Computed values

| Formula | Symmetry | Method | Result |
|---|---|---|---|
| Th2RuB10 | Pbam | r2SCAN | mean atoms-in-molecules (AIM) basin volume for Th 19.5 Å^3; mean atoms-in-molecules (AIM) basin volume for Ru 15.2 Å^3; mean atoms-in-molecules (AIM) basin volume for B 8.4 Å^3 |
| PaLi2Rb2Se4 | C2/m, monoclinic | r2SCAN+rVV10 | mean atoms-in-molecules (AIM) basin volume for Rb 28.8 Å^3; mean atoms-in-molecules (AIM) basin volume for Li 3.6 Å^3; mean atoms-in-molecules (AIM) basin volume for Pa 21.6 Å^3; mean atoms-in-molecules (AIM) basin volume for Se 40.4 Å^3 |
| Ir7Rh2Y3 | R-3m, rhombohedral | r2SCAN | mean atoms-in-molecules (AIM) basin volume for Y 14.1 Å^3; mean atoms-in-molecules (AIM) basin volume for Rh 15.9 Å^3; mean atoms-in-molecules (AIM) basin volume for Ir 19.2 Å^3 |
| InCuLu | P-62m, hexagonal | r2SCAN | mean atoms-in-molecules (AIM) basin volume for Lu 15.8 Å^3; mean atoms-in-molecules (AIM) basin volume for Cu 19.8 Å^3; mean atoms-in-molecules (AIM) basin volume for In 23.8 Å^3 |
| Na4Li5(BO3)3 | C2/c | r2SCAN | mean atoms-in-molecules (AIM) basin volume for Na 8.5 Å^3; mean atoms-in-molecules (AIM) basin volume for Li 2.9 Å^3; mean atoms-in-molecules (AIM) basin volume for B 1.6 Å^3; mean atoms-in-molecules (AIM) basin volume for O 17.3 Å^3 |
| Au3Sb2 | R-3m | r2SCAN | mean atoms-in-molecules (AIM) basin volume for Au 22.8 Å^3; mean atoms-in-molecules (AIM) basin volume for Sb 21.9 Å^3 |
| PdCoSc3 | Fmmm, orthorhombic | r2SCAN | mean atoms-in-molecules (AIM) basin volume for Sc 12.5 Å^3; mean atoms-in-molecules (AIM) basin volume for Co 25.4 Å^3; mean atoms-in-molecules (AIM) basin volume for Pd 29.3 Å^3 |
| Zn3RhLa4 | P4/mmm, tetragonal | r2SCAN | mean atoms-in-molecules (AIM) basin volume for La 24.4 Å^3; mean atoms-in-molecules (AIM) basin volume for Rh 27.0 Å^3; mean atoms-in-molecules (AIM) basin volume for Zn 26.7 Å^3 |